DFT results

We ran CHGNet 0.3.0 (machine-learned potential) on Rb3N (Pm-3m) and found that its unit cell volume (Z = 1) is 210.1 Å³ and its volume per atom is 52.52 Å³.
We ran PBE+U on Ca4FeO5 (C2/m) and found that its volume of the conventional unit cell (Z = 2) is 267.6 Å³.
When InZn (Fd-3m) is calculated with GGA-PBEsol, the unit cell volume (Z = 8) is 330.0 Å³ and the volume per atom is 20.62 Å³.
When TaWO4 (#187) is calculated with rVV10, the unit cell volume is 72.94 Å³, the number of formula units Z is 1 and the volume per atom is 12.16 Å³.
When HfTi2Rh3Ni2B (#38) is calculated with r2SCAN meta-GGA, the conventional cell volume is 236.7 Å³ and the number of formula units Z is 2.
When YAuS3 (#15) is calculated with GGA-PBE, the unit cell volume is 472.9 Å³ and the number of atoms in the cell is 20.
When LaAu5 (#123) is calculated with PET-OMAD-S (machine-learned potential), the unit cell volume (6 atoms) is 118.7 Å³.
When 9R Li (R-3m) is calculated with GGA-PBEsol, the volume of the conventional unit cell (hexagonal axes) is 180.5 Å³ and the number of atoms in the cell is 9.
We ran PET-OMat-S (machine-learned potential) on Sc2SbSe (#166) and found that its conventional cell volume (hexagonal axes, 12 atoms) is 275.6 Å³.
When Zn2Ge (Fm-3m) is calculated with HISS, the unit-cell volume (12 atoms) is 214.0 Å³ and the volume per atom is 17.83 Å³.
We ran GGA-PBE on GaAlNSb (#25) and found that its unit cell volume (4 atoms) is 75.82 Å³.
We ran MACE-MPA-0 (machine-learned potential) on Bi4P (#139) and found that its unit cell volume is 286.4 Å³ and its number of atoms in the cell is 10.
When Ag2ZnSiS2Te2 (#42) is calculated with MACE-MPA-0 (machine-learned potential), the unit-cell volume (32 atoms) is 828.0 Å³.
We ran GGA-PBEsol on LaIrGa2 (#63) and found that its volume of the conventional unit cell is 326.0 Å³ and its number of atoms in the cell is 16.
We ran MACE-MPA-0+D3(BJ) (machine-learned potential) on sodium zinc orthosilicate (Na2ZnSiO4) (#20) and found that its cell volume is 411.2 Å³ and its number of formula units Z is 4.
We ran GGA-PBEsol on LaCoNiAs2 (#119) and found that its unit cell volume is 166.6 Å³, its number of atoms in the cell is 10 and its volume per atom is 16.66 Å³.
When zirconium tetrachloride (ZrCl4) (#13) is calculated with MACE-MPA-0+D3(BJ) (machine-learned potential), the unit cell volume is 284.3 Å³ and the number of atoms in the cell is 10.
When InGaAsSb (#8) is calculated with r2SCAN meta-GGA, the volume of the unit cell is 459.9 Å³ and the number of formula units Z is 4.
We ran GGA-PBEsol on La5ScO9 (#146) and found that its volume of the conventional unit cell (hexagonal axes, 45 atoms) is 697.5 Å³ and its volume per atom is 15.50 Å³.
When Ag2CdSiSe3S (#31) is calculated with r2SCAN meta-GGA, the cell volume is 397.3 Å³ and the number of formula units Z is 2.
We ran GGA-PBEsol on B2 AuY (#221) and found that its volume of the unit cell (Z = 1) is 44.64 Å³ and its volume per atom is 22.32 Å³.
We ran r²SCAN+rVV10 on MgSi24As28 (#12) and found that its volume of the unit cell (Z = 2) is 2395 Å³ and its volume per atom is 22.59 Å³.
We ran GGA-PBEsol on In6GaBi2 (#12) and found that its conventional cell volume (Z = 2) is 474.3 Å³.
When Mn3PtO6 (#65) is calculated with r²SCAN+U, the volume of the conventional unit cell (20 atoms) is 211.4 Å³.
When Zr6IrBiSb (#190) is calculated with GGA-PBEsol, the unit-cell volume (18 atoms) is 388.7 Å³ and the volume per atom is 21.59 Å³.
When HgCd2Zn3Te6 (#156) is calculated with rVV10, the volume of the unit cell (Z = 1) is 399.5 Å³.
We ran PET-OMat-S (machine-learned potential) on barium titanium selenide (BaTiSe3) (#156) and found that its unit cell volume (5 atoms) is 138.8 Å³.
We ran r²SCAN+rVV10 on CuGa2RhS5 (Pm) and found that its unit-cell volume is 335.3 Å³ and its number of atoms in the cell is 18.
We ran GGA-PBE on CdZnTe2 (#156) and found that its cell volume V is 264.6 Å³ and its number of formula units Z is 2.
When TaVC2 (#187) is calculated with GGA-PBEsol, the unit cell volume (Z = 1) is 40.88 Å³ and the volume per atom is 10.22 Å³.
When PrAuSi (P63mc) is calculated with GGA-PBEsol, the unit cell volume is 127.6 Å³ and the number of atoms in the cell is 6.
We ran HSEsol on monticellite (calcium magnesium orthosilicate) (#62) and found that its cell volume V is 333.2 Å³ and its number of atoms in the cell is 28.